DFT results

Compound & Space group & Theory & Net magnetic moment [μB/formula unit] \\
\hline
Sc$_{3}$WMn$_{8}$ & P1 & r2SCAN & 0.00 \\